Simulation summary

At the DFT-r2SCAN level, LaMoN3 (#161) shows a La 5d electron count per atom (filled states) of 1.2, a La 5d-band center vs. VBM (occupied states) of -3.02 eV, a La 4f electron count per atom (filled states) of 0.2, a La 4f-band center vs. VBM (occupied states) of -1.78 eV, a Mo 4d electron count per atom (filled states) of 3.7 and a Mo 4d-band center vs. VBM (occupied states) of -4.11 eV.
According to DFT-r2SCAN, Li2Pb(OH)6 (#14) has a H 1s electron count per atom (filled states) of 0.3 and a H 1s-band center vs. VBM (occupied states) of -4.70 eV.
According to r2SCAN+U, beta-chromium(III) phosphate (#63) has a Cr 3d electron count per atom (filled states) of 4.0, a Cr 3d-band center vs. VBM (occupied states) of -2.52 eV, a P 3p electron count per atom (filled states) of 1.0, a P 3p-band center vs. VBM (occupied states) of -5.97 eV, an O 2p electron count per atom (filled states) of 5.0 and an O 2p-band center vs. VBM (occupied states) of -3.79 eV.
At the r2SCAN+rVV10 level, Rb2YAcSe4 (#10) shows a Se 4p electron count per atom (filled states) of 4.9 and a Se 4p-band center vs. VBM (occupied states) of -1.20 eV.
According to r2SCAN+rVV10, In2S5 (#15) has an In 5s electron count per atom (filled states) of 1.0, an In 5s-band center vs. VBM (occupied states) of -6.29 eV, an In 5p electron count per atom (filled states) of 1.5, a S 3p electron count per atom (filled states) of 4.4 and a S 3p-band center vs. VBM (occupied states) of -3.11 eV.
According to DFT-r2SCAN, ZrIr2Zn (#123) has a Zr 4d electron count per atom (filled states) of 3.1, a band center ε_4d − EF of occupied Zr states of -3.72 eV, an Ir 5d electron count per atom (filled states) of 8.2, a band center ε_5d − EF of occupied Ir states of -3.06 eV, a Zn 3d electron count per atom (filled states) of 9.9 and a band center ε_3d − EF of occupied Zn states of -7.48 eV.
At the DFT-r2SCAN level, L21 LaAg2In shows an In 5s electron count per atom (filled states) of 1.3, a band center ε_5s − EF of occupied In states of -5.46 eV, an In 5p electron count per atom (filled states) of 2.4 and a band center ε_5p − EF of occupied In states of -1.87 eV.
At the r2SCAN+rVV10 level, SrYAgTe2Se (#63) shows an Ag 4d electron count per atom (filled states) of 9.8, an Ag 4d-band center vs. VBM (occupied states) of -4.30 eV, an Y 4d electron count per atom (filled states) of 1.9, a Te 5s electron count per atom (filled states) of 1.8, a Te 5s-band center vs. VBM (occupied states) of -10.72 eV and a Te 5p electron count per atom (filled states) of 4.9.
According to DFT-r2SCAN, PdPtAl (Pnma) has a Pd 4d electron count per atom (filled states) of 9.3, a band center ε_4d − EF of occupied Pd states of -3.44 eV, a Pt 5d electron count per atom (filled states) of 9.1, a band center ε_5d − EF of occupied Pt states of -3.61 eV, an Al 3p electron count per atom (filled states) of 2.1 and a band center ε_3p − EF of occupied Al states of -4.46 eV.
At the DFT-r2SCAN level, SmCdB5O10 (#14) shows an O 2p electron count per atom (filled states) of 4.9 and an O 2p-band center vs. VBM (occupied states) of -3.04 eV.
At the DFT-r2SCAN level, Rb5F6 (#12) shows a Rb 4p electron count per atom (filled states) of 6.0, a band center ε_4p − EF of occupied Rb states of -7.19 eV, a F 2p electron count per atom (filled states) of 5.7 and a band center ε_2p − EF of occupied F states of -0.54 eV.
At the DFT-r2SCAN level, La5Cu2Sn (#140) shows a Sn 5s electron count per atom (filled states) of 1.3, a band center ε_5s − EF of occupied Sn states of -7.14 eV, a Sn 5p electron count per atom (filled states) of 2.9 and a band center ε_5p − EF of occupied Sn states of -1.77 eV.
According to DFT-r2SCAN, Ba2Al7Sn (#115) has a Ba 5p electron count per atom (filled states) of 5.9, a band center ε_5p − EF of occupied Ba states of -13.90 eV, an Al 3p electron count per atom (filled states) of 2.3, a band center ε_3p − EF of occupied Al states of -3.05 eV, a Sn 5s electron count per atom (filled states) of 1.4 and a band center ε_5s − EF of occupied Sn states of -7.71 eV.
According to DFT-r2SCAN, Sr2RuIrSi2 (#115) has a Ru 4d electron count per atom (filled states) of 7.7, a band center ε_4d − EF of occupied Ru states of -2.57 eV, an Ir 5d electron count per atom (filled states) of 8.2, a band center ε_5d − EF of occupied Ir states of -3.42 eV, a Si 3p electron count per atom (filled states) of 3.1 and a band center ε_3p − EF of occupied Si states of -3.32 eV.
At the r2SCAN+rVV10 level, C16H11N2OP (#2) shows an O 2p electron count per atom (filled states) of 4.9, an O 2p-band center vs. VBM (occupied states) of -2.07 eV, a N 2p electron count per atom (filled states) of 3.6 and a N 2p-band center vs. VBM (occupied states) of -3.06 eV.
At the DFT-r2SCAN level, Y2Ni3P (Fmmm) shows an Y 4d electron count per atom (filled states) of 2.1, a band center ε_4d − EF of occupied Y states of -2.60 eV, a Ni 3d electron count per atom (filled states) of 8.9, a band center ε_3d − EF of occupied Ni states of -1.98 eV, a P 3p electron count per atom (filled states) of 3.9 and a band center ε_3p − EF of occupied P states of -4.19 eV.
According to DFT-r2SCAN, MoCr2MnAl2 (#99) has an Al 3p electron count per atom (filled states) of 2.3 and a band center ε_3p − EF of occupied Al states of -3.55 eV.
At the DFT-r2SCAN level, Cr4SnSe8 (#166) shows a Cr 3d electron count per atom (filled states) of 4.8, a band center ε_3d − EF of occupied Cr states of -2.08 eV, a Sn 5s electron count per atom (filled states) of 1.6, a band center ε_5s − EF of occupied Sn states of -6.58 eV, a Sn 5p electron count per atom (filled states) of 1.7 and a Se 4p electron count per atom (filled states) of 4.5.
According to r2SCAN+U, CaInPuCl6 (P-31c) has an In 5s electron count per atom (filled states) of 2.0, an In 5s-band center vs. VBM (occupied states) of -1.99 eV, an In 5p electron count per atom (filled states) of 0.6, a Pu 6d electron count per atom (filled states) of 1.8, a Pu 5f electron count per atom (filled states) of 5.2 and a Pu 5f-band center vs. VBM (occupied states) of -0.57 eV.
At the DFT-r2SCAN level, Ba3Sr4Ca4 (#12) shows a Ba 5p electron count per atom (filled states) of 6.0 and a band center ε_5p − EF of occupied Ba states of -14.50 eV.
At the DFT-r2SCAN level, HfRuIn5 (#123) shows an In 5p electron count per atom (filled states) of 2.0 and a band center ε_5p − EF of occupied In states of -3.77 eV.
According to r2SCAN+rVV10, C26H18Br2Cl2CuN4O6S2 (#2) has a C 2p electron count per atom (filled states) of 2.7, a C 2p-band center vs. VBM (occupied states) of -5.41 eV, an O 2p electron count per atom (filled states) of 4.7, an O 2p-band center vs. VBM (occupied states) of -4.44 eV, a S 3p electron count per atom (filled states) of 1.5 and a S 3p-band center vs. VBM (occupied states) of -7.96 eV.
According to DFT-r2SCAN, Ca2Pt3InGa4 (#115) has a Pt 5d electron count per atom (filled states) of 9.1, a band center ε_5d − EF of occupied Pt states of -3.55 eV, an In 5s electron count per atom (filled states) of 1.0, a band center ε_5s − EF of occupied In states of -6.52 eV, an In 5p electron count per atom (filled states) of 2.3 and a band center ε_5p − EF of occupied In states of -3.88 eV.
At the r2SCAN+rVV10 level, Zn4TeSe3 (#160) shows a Se 4p electron count per atom (filled states) of 5.2 and a Se 4p-band center vs. VBM (occupied states) of -3.30 eV.
According to DFT-r2SCAN, U2SnN2 (#139) has a Sn 5p electron count per atom (filled states) of 2.6, a band center ε_5p − EF of occupied Sn states of -1.61 eV, a N 2p electron count per atom (filled states) of 3.6 and a band center ε_2p − EF of occupied N states of -4.14 eV.
According to r2SCAN+rVV10, Na2AgHgCl5 (Cmc21) has an Ag 4d electron count per atom (filled states) of 9.9, an Ag 4d-band center vs. VBM (occupied states) of -1.64 eV, a Hg 5d electron count per atom (filled states) of 10, a Hg 5d-band center vs. VBM (occupied states) of -5.76 eV, a Cl 3p electron count per atom (filled states) of 5.7 and a Cl 3p-band center vs. VBM (occupied states) of -2.33 eV.
According to r2SCAN+rVV10, TeSe (Pmmn) has a Te 5s electron count per atom (filled states) of 1.9, a band center ε_5s − EF of occupied Te states of -11.07 eV, a Te 5p electron count per atom (filled states) of 3.8, a band center ε_5p − EF of occupied Te states of -2.81 eV, a Se 4p electron count per atom (filled states) of 4.3 and a band center ε_4p − EF of occupied Se states of -3.16 eV.
At the DFT-r2SCAN level, Sr2Rh3Sn4 (Fmmm) shows a Rh 4d electron count per atom (filled states) of 8.5, a band center ε_4d − EF of occupied Rh states of -2.21 eV, a Sn 5s electron count per atom (filled states) of 1.6, a band center ε_5s − EF of occupied Sn states of -7.24 eV, a Sn 5p electron count per atom (filled states) of 2.8 and a band center ε_5p − EF of occupied Sn states of -2.70 eV.
At the r2SCAN+rVV10 level, Y5SiBi4 (#87) shows an Y 4d electron count per atom (filled states) of 1.9, a Si 3p electron count per atom (filled states) of 3.3, a band center ε_3p − EF of occupied Si states of -1.02 eV, a Bi 6s electron count per atom (filled states) of 1.6, a band center ε_6s − EF of occupied Bi states of -10.35 eV and a Bi 6p electron count per atom (filled states) of 3.8.
According to DFT-r2SCAN, YScAg2 (#123) has an Y 4d electron count per atom (filled states) of 2.2, a band center ε_4d − EF of occupied Y states of -1.86 eV, a Sc 3d electron count per atom (filled states) of 1.8, a band center ε_3d − EF of occupied Sc states of -1.73 eV, an Ag 4d electron count per atom (filled states) of 9.7 and a band center ε_4d − EF of occupied Ag states of -5.28 eV.
At the r2SCAN+rVV10 level, C16H16BrNO3 (#2) shows a C 2p electron count per atom (filled states) of 2.7, a C 2p-band center vs. VBM (occupied states) of -5.23 eV, a H 1s electron count per atom (filled states) of 0.7, a H 1s-band center vs. VBM (occupied states) of -5.61 eV, an O 2p electron count per atom (filled states) of 4.2 and an O 2p-band center vs. VBM (occupied states) of -4.46 eV.
According to r2SCAN+rVV10, BaSc2Te4 (#63) has a Te 5p electron count per atom (filled states) of 4.9 and a Te 5p-band center vs. VBM (occupied states) of -2.31 eV.